DFT results

Crystal; Space group; Theory; Remark; Result
Y4NiSeS2; P2/m; r²SCAN; -; volume of the conventional unit cell (Z = 1) 177.8 Å³
ScPd5Sb; P4/mmm; PET-MAD-S 1.6 (machine-learned potential); -; "unit cell volume (7 atoms) 120.5 Å³; volume per atom 17.22 Å³"
MgO5Ta2; Cmcm; r²SCAN; -; unit cell volume (32 atoms) 400.3 Å³
Cd2SnSe2S2; P1; PET-OMAD-S (machine-learned potential); -; cell volume (Z = 1) 183.7 Å³
F4Li3Na; Pm-3m; r2SCAN+D4; -; "volume of the conventional unit cell 73.85 Å³; number of formula units Z 1"
Ba2NbO6Pb; Amm2; PBE; -; "volume of the conventional unit cell 338.4 Å³; number of formula units Z 2"
BiGaHf2Pt2; P-4m2; BLYP; -; cell volume (Z = 1) 135.2 Å³
Br6Li2RbSb; R-3; mBEEF; -; "unit cell volume (hexagonal axes) 1044 Å³; number of atoms in the cell 30"
AsInSr; P-6m2; r²SCAN; -; unit cell volume (3 atoms) 86.65 Å³
CoMn2Ni; P4/mmm; MEAM (force field); doubtful: it relaxed to a cell whose proportions differ from the given one's by over 8%; unit-cell volume (4 atoms) 45.94 Å³
RbLiMg(BH4)4; Aea2; r²SCAN; -; volume of the conventional unit cell (Z = 4) 939.3 Å³
K3La2O4; P-3m1; r²SCAN; -; unit cell volume (9 atoms) 200.2 Å³